DFT results

| Crystal | Space group | Case | Method | Remark | Result |
|---|---|---|---|---|---|
| non-crystalline germanium-antimony-tellurium-selenium (16 at.% Ge, 19 at.% Sb, 22 at.% Te and 43 at.% Se) | - | - | r²SCAN+rVV10 | a learned potential made the glass | ⟨Z*⟩ of Ge 2.37 e; ⟨Z*⟩ of Sb 3.03 e; ⟨Z*⟩ of Se -1.82 e; ⟨Z*⟩ of Te -0.87 e |
| Ba4BiSbO | I4mm | calculated at 600 K | r²SCAN+rVV10 | - | phonon thermal conductivity in the a direction inside one 100 nm grain 0.68 W/mK; b-axis lattice thermal conductivity of a single 100 nm grain 0.68 W/mK; lattice thermal conductivity κL of an individual 100 nm crystallite along the c axis 0.41 W/mK |
| Au14SnAs | Amm2 | - | r2SCAN | - | Au 5d projected DOS at the Fermi level (states/eV per Au atom) 0.078; Sn 5s projected DOS at the Fermi level (states/eV per Sn atom) 0.14; Sn 5p projected DOS at the Fermi level (states/eV per Sn atom) 0.33; As 4s projected DOS at the Fermi level (states/eV per As atom) 0.021; As 4p projected DOS at the Fermi level (states/eV per As atom) 0.48 |
| CdZnSeS | R3m | at 300 K | r2SCAN | - | 3rd-order/2nd-order force ratio in percent for thermal displacements with classical statistics 22; Γ_4ph as a percentage of Γ_total for heat-carrying phonons 21; percentage contribution of tunneling to thermal conductivity 2 |
| BaCeBS4 | P21/m | - | r2SCAN | - | electron density-of-states effective mass 30 m_0; effective density of states at the conduction band edge at 300 K 4.1e+21 cm⁻³; energy separation to the next conduction band of the same spin 0.01 eV; density-of-states mass md* for holes 26 m_0; NV (300 K) 3.3e+21 cm⁻³; spacing between the uppermost valence band and the next one of like spin 0.02 eV |
| wurtzite GaP | P63mc | - | PBEsol | - | lowest optical-branch frequency at the BZ center (negative for an imaginary mode) 73.61 1/cm |
| Ag2HgAuCl6 | P1 | - | r²SCAN+rVV10 | - | largest local spin moment inside an integration sphere 0.41 μB |
| CsNa2InBr6 | R3 | - | r²SCAN+rVV10 | - | mean Bader basin volume V_Bader of Cs 40.1 Å3; mean Bader basin volume V_Bader of Na 9.8 Å3; mean Bader basin volume V_Bader of In 15.7 Å3; mean Bader basin volume V_Bader of Br 41.4 Å3 |
| GaSe | P-6m2 | I on the Se site (ISe), 2g site at (0, 0, 0.35) | r²SCAN+rVV10 with HSE06 band edges | - | full width at half maximum of the emission band at 300 K for hole capture at charge 0 0.46 eV |
| CaYCuAu | Amm2 | - | r2SCAN | - | principal EFG component Vzz at the Ca site -0.91 ×10²¹ V/m²; Ca quadrupolar asymmetry parameter ηQ 0.48; magnitude of e²qQ/h at the Ca site 0.899 MHz; highest nuclear quadrupole resonance frequency of calcium 0.188 MHz; principal EFG component Vzz at the Y site -1.57 ×10²¹ V/m²; Y quadrupolar asymmetry parameter ηQ 0.51 |
| Pb4CdTe5 | P-6m2 | - | PET-MAD-S 1.6 (machine-learned potential) | - | V/N 41 Å^3/atom |
| Sr6TaO8 | Fm-3m | - | r2SCAN | - | number of interstitial electrons per formula unit 0.15 |